Simulation summary

When a vacancy of O next to a vacancy of Zr in HfZrO4 [Pc] (an ordered alloy) is calculated with r2SCAN meta-GGA (remark: the host may rearrange around v_O–v_Zr(+1); the host may rearrange around v_Zr(-1); v_Zr can rearrange into a lower defect), the complex binding energy for (Va_O-Va_Zr) (q = +1) from Va_O (q = +2) + Va_Zr (q = -1) (positive means attraction) is 1.59 eV. When Sr on Hf's site next to a vacancy of O in HfO2 [Pca21] is calculated with HSE06 hybrid DFT (remark: the host may rearrange around Sr_Hf–v_O(+2); the host may rearrange around Sr_Hf(+2)), the complex binding energy for Fermi level at the host's own trapped hole's level (positive means attraction) is 0.26 eV. We ran PBE0 on Hf on Al's site next to Zn on Al's site in wurtzite AlN [P63mc] and found that its complex binding energy for (Hf_Al-Zn_Al) (q = +1) from Hf_Al (q = +1) + Zn_Al (q = 0) (positive means attraction) is 0.16 eV, its complex binding energy for (Hf_Al-Zn_Al) (q = 0) from Hf_Al (q = +1) + Zn_Al (q = -1) (positive means attraction) is 0.65 eV and its complex binding energy for (Hf_Al-Zn_Al) (q = -1) from Hf_Al (q = 0) + Zn_Al (q = -1) (positive means attraction) is 0.21 eV. We ran HSE06 hybrid DFT on Cl_O–N_O in α-alumina (remark: Cl_O–N_O(+4) may not be converged; the host may rearrange around Cl_O–N_O(+4); N_O(+4) may not be converged) and found that its complex binding energy for Fermi energy at the valence band edge (positive means attraction) is -0.65 eV. When Ga on As's site next to interstitial H in zinc-blende GaAs [F-43m] is calculated with r2SCAN meta-GGA, the complex binding energy for (Ga_As-Hᵢ) (q = +1) from Ga_As (q = 0) + Hᵢ (q = +1) (positive means attraction) is 1.00 eV, the complex binding energy for (Ga_As-Hᵢ) (q = 0) from Ga_As (q = -1) + Hᵢ (q = +1) (positive means attraction) is 1.31 eV and the complex binding energy for (Ga_As-Hᵢ) (q = -1) from Ga_As (q = -2) + Hᵢ (q = +1) (positive means attraction) is 1.58 eV. When C_Si–Coᵢ in Si (silicon) is calculated with HSE06 hybrid DFT, the complex binding energy for (C_Si-Coᵢ) (q = +1) from C_Si (q = 0) + Coᵢ (q = +1) (positive means attraction) is -0.22 eV and the complex binding energy for (C_Si-Coᵢ) (q = 0) from C_Si (q = 0) + Coᵢ (q = 0) (positive means attraction) is 0.34 eV. We ran r2SCAN meta-GGA on Ge on Si's site next to Si on N's site in β-Si3N4 [P63/m] (remark: some electrons of Ge_Si–Si_N(-3) may be the host's own; Ge_Si–Si_N can rearrange into a lower defect) and found that its complex binding energy for (Ge_Si-Si_N) (q = -3) from Ge_Si (q = -2) + Si_N (q = -1) (positive means attraction) is 0.99 eV. We ran PBE0 on As_Si–Hf_Si in alpha-quartz silica [P3₂21] (remark: As_Si–Hf_Si(-1) has rearranged away from the named sites; the host may rearrange around As_Si–Hf_Si(-1)) and found that its complex binding energy for (As_Si-Hf_Si) (q = -1) from As_Si (q = -1) + Hf_Si (q = 0) (positive means attraction) is 1.17 eV. We ran HSE06 hybrid DFT on N_O–S_O in ZnO (zinc oxide) (remark: N_O–S_O(+4) may not be converged; N_O–S_O can rearrange into a lower defect; the host may rearrange around N_O(+3); the host may rearrange around S_O(+2)) and found that its complex binding energy for Fermi energy at the valence band edge (positive means attraction) is 0.74 eV. When As on N's site next to Mg on Ga's site in wurtzite GaN [P63mc] is calculated with HSE06 hybrid DFT (remark: As_N–Mg_Ga(+3) has rearranged away from the named sites; As_N–Mg_Ga can rearrange into a lower defect), the complex binding energy for Fermi energy at the valence band edge (positive means attraction) is 1.90 eV. When S_P–Hᵢ in GaP (gallium phosphide) is calculated with HSE06 hybrid DFT, the complex binding energy for Fermi energy at the valence band edge (positive means attraction) is -0.46 eV, the complex binding energy for Fermi energy at mid-gap (positive means attraction) is 0.54 eV, the complex binding energy for Fermi energy at the conduction band edge (positive means attraction) is 0.88 eV and the complex binding energy for neutral defects (positive means attraction) is 2.16 eV. We ran HSE06 hybrid DFT on B_C–Ge_C in diamond (carbon) and found that its complex binding energy for (B_C-Ge_C) (q = +1) from B_C (q = -1) + Ge_C (q = 0) + 2 h⁺ (positive means attraction) is 1.16 eV, its complex binding energy for (B_C-Ge_C) (q = 0) from B_C (q = -1) + Ge_C (q = 0) + h⁺ (positive means attraction) is 0.66 eV and its complex binding energy for (B_C-Ge_C) (q = -1) from B_C (q = -1) + Ge_C (q = 0) (positive means attraction) is -0.92 eV. When S_C–Va_C in 4H-silicon carbide is calculated with r2SCAN meta-GGA, the complex binding energy for (S_C-Va_C) (q = +3) from S_C (q = +2) + Va_C (q = +1) (positive means attraction) is -0.22 eV, the complex binding energy for (S_C-Va_C) (q = +2) from S_C (q = +2) + Va_C (q = 0) (positive means attraction) is 0.98 eV, the complex binding energy for (S_C-Va_C) (q = +1) from S_C (q = +1) + Va_C (q = 0) (positive means attraction) is 2.00 eV and the complex binding energy for (S_C-Va_C) (q = 0) from S_C (q = +1) + Va_C (q = -1) (positive means attraction) is 2.93 eV. When Cl on O's site next to Li on Ga's site in beta-Ga2O3 [C2/m] is calculated with HSE06 hybrid DFT, the complex binding energy for Fermi energy at mid-gap (positive means attraction) is 1.85 eV, the complex binding energy for Fermi energy at the conduction band edge (positive means attraction) is 1.85 eV and the complex binding energy for neutral defects (positive means attraction) is 4.40 eV. When Ca_Zr–Sr_Zr in monoclinic zirconia is calculated with HSE06 hybrid DFT (remark: the host may rearrange around Ca_Zr–Sr_Zr(+1); a lower state of Ca_Zr–Sr_Zr(+1) may be missing; the host may rearrange around Ca_Zr(0); the host may rearrange around Sr_Zr(+2)), the complex binding energy for Fermi level at the host's own trapped hole's level (positive means attraction) is 1.60 eV. When Va_O–Hᵢ in bromellite (beryllium oxide) is calculated with PBE0 (remark: the atom fills the vacancy), the complex binding energy for (Va_O-Hᵢ) (q = +1) from Va_O (q = 0) + Hᵢ (q = +1) (positive means attraction) is 3.86 eV. We ran r2SCAN meta-GGA on N on O's site next to interstitial H in anatase TiO2 [I41/amd] and found that its complex binding energy for (N_O-Hᵢ) (q = 0) from N_O (q = -1) + Hᵢ (q = +1) (positive means attraction) is 0.55 eV. We ran HSE06 hybrid DFT on Se_S–Ti_Mo in 2H-molybdenum disulfide and found that its complex binding energy for (Se_S-Ti_Mo) (q = 0) from Se_S (q = 0) + Ti_Mo (q = 0) (positive means attraction) is -0.05 eV, its complex binding energy for (Se_S-Ti_Mo) (q = -1) from Se_S (q = 0) + Ti_Mo (q = -1) (positive means attraction) is -0.04 eV and its complex binding energy for (Se_S-Ti_Mo) (q = -2) from Se_S (q = 0) + Ti_Mo (q = -2) (positive means attraction) is -0.02 eV. We ran PBE0 on La_Zr–P_Si in zircon (ZrSiO₄) and found that its complex binding energy for (La_Zr-P_Si) (q = +1) from La_Zr (q = 0) + P_Si (q = +1) (positive means attraction) is 0.27 eV, its complex binding energy for (La_Zr-P_Si) (q = 0) from La_Zr (q = -1) + P_Si (q = +1) (positive means attraction) is 0.49 eV and its complex binding energy for (La_Zr-P_Si) (q = -2) from La_Zr (q = -1) + P_Si (q = -1) (positive means attraction) is 0.10 eV. When Si_B–Va_B in c-boron arsenide is calculated with r2SCAN meta-GGA, the complex binding energy for (Si_B-Va_B) (q = +1) from Si_B (q = +1) + Va_B (q = 0) (positive means attraction) is 0.43 eV, the complex binding energy for (Si_B-Va_B) (q = 0) from Si_B (q = +1) + Va_B (q = -1) (positive means attraction) is 0.90 eV, the complex binding energy for (Si_B-Va_B) (q = -1) from Si_B (q = +1) + Va_B (q = -2) (positive means attraction) is 1.18 eV and the complex binding energy for (Si_B-Va_B) (q = -2) from Si_B (q = +1) + Va_B (q = -3) (positive means attraction) is 1.57 eV. When Hf_Al–Va_Al in rhombohedral perovskite lanthanum aluminate is calculated with r2SCAN meta-GGA (remark: a level of Hf_Al–v_Al may be missing), the complex binding energy for (Hf_Al-Va_Al) (q = -2) from Hf_Al (q = +1) + Va_Al (q = -3) (positive means attraction) is 0.16 eV. When Zn_Cu–Va_Cu in cuprite cuprous oxide is calculated with HSE06 hybrid DFT, the complex binding energy for (Zn_Cu-Va_Cu) (q = 0) from Zn_Cu (q = +1) + Va_Cu (q = -1) (positive means attraction) is 1.52 eV. We ran HSE06 hybrid DFT on B on Si's site next to a vacancy of N in Si2N2O [Cmc21] (remark: B_Si–v_N can rearrange into a lower defect; v_N can rearrange into a lower defect) and found that its complex binding energy for Fermi energy at the conduction band edge (positive means attraction) is -1.40 eV. When Mg on In's site next to N on P's site in zinc-blende InP [F-43m] is calculated with HSE06 hybrid DFT, the complex binding energy for (Mg_In-N_P) (q = -1) from Mg_In (q = -1) + N_P (q = 0) (positive means attraction) is 0.39 eV.